DFT results

Formula	Symmetry	Method	Result
monoclinic InGa2Al2N5	Cm	PET-OMat-S (machine-learned potential)	volume of the unit cell 240.8 Å³; number of formula units Z 2
Ba4PbZr5O15	Cmmm	DFT-PBE	conventional cell volume (50 atoms) 751.0 Å³
orthorhombic Y2Pt2In	Immm	DFT-PBEsol	cell volume (Z = 2) 213.9 Å³
Ga3AlSb4	Cm	SevenNet-0+D3(BJ) (machine-learned potential)	cell volume V 462.5 Å³; number of formula units Z 2
barytocalcite BaCa(CO3)2	-	DFT (r2SCAN)	unit cell volume 266.8 Å³; number of atoms in the cell 20
tetragonal Hf2Ir3CuSi4	P-4m2	optB86b-vdW	cell volume (Z = 1) 153.9 Å³; volume per atom 15.39 Å³
lonsdaleite Ge	-	DFT-PBEsol	unit-cell volume (4 atoms) 91.82 Å³
monoclinic Mo2S3Te	P2_1/m	PET-MAD-S 1.6+D3(BJ) (machine-learned potential)	unit-cell volume 239.6 Å³; number of atoms in the cell 12
rhombohedral BiIrF6	R-3	DFT (r2SCAN)	unit-cell volume (hexagonal axes, 24 atoms) 281.5 Å³
hexagonal W2N3	P6_3/mmc	r²SCAN+D3(BJ)	cell volume 111.9 Å³; number of atoms in the cell 10
monoclinic RuCoSi2	P2_1	DFT-PBE	conventional cell volume 97.95 Å³; number of atoms in the cell 8
tetragonal VNi8Ga	P4/m	r²SCAN+rVV10	unit cell volume (Z = 1) 107.6 Å³
Nb2Ta2S7Te	Pm	rVV10	unit-cell volume 255.2 Å³; number of formula units Z 1
rhombohedral NaY4Se5	R-3m	r²SCAN+rVV10	unit cell volume (hexagonal axes) 724.5 Å³; number of formula units Z 3
tetragonal Mg3Cu4Sn	I4/mmm	SOGGA	volume of the unit cell 243.3 Å³; number of atoms in the cell 16
trigonal Y3PdZn2	P-3m1	OFR2	unit cell volume 129.0 Å³; number of formula units Z 1